Simulation summary

Sr3Mn2WO9 (P-3m1) by r²SCAN -> unit cell volume 182.6 Å³, number of formula units Z 1, volume per atom 12.17 Å³
Pb₂TiSnO₆ (lead titanium tin oxide) (P4mm, #99) by mBEEF -> unit cell volume 131.9 Å³, number of formula units Z 1
In2AlGaSbAs3 (Cm) by r2SCAN+SOC -> unit cell volume 433.0 Å³, number of atoms in the cell 16
Ge₄SnSi₂C (Pm, #6) by HSE -> unit cell volume 161.6 Å³, number of atoms in the cell 8
Li₂MgZnN₂ (lithium magnesium zinc nitride) (P4̄m2, #115) by HSE -> unit cell volume 59.04 Å³, number of formula units Z 1, volume per atom 9.840 Å³
NaMgVO₄ (sodium magnesium vanadium oxide) (Cmcm, #63) by GGA-PBEsol -> unit cell volume 332.6 Å³, number of atoms in the cell 28
HfTi₄N₅ (hafnium titanium nitride) (Immm, #71) by r²SCAN -> unit cell volume 199.7 Å³, number of atoms in the cell 20
KAg3Cl6 (Cmmm) by r²SCAN -> unit cell volume 516.8 Å³, number of formula units Z 2